compound; space group; method; remark; result
Zr₃Cu₂As₂Te₂; R3̄m; DFT (PBEsol); -; total spin moment 0.00 μB per formula unit
Na₂CoO₂; R3̄m; hybrid DFT (HSE06); another spin order may be lower; M_tot 3.29 μB per formula unit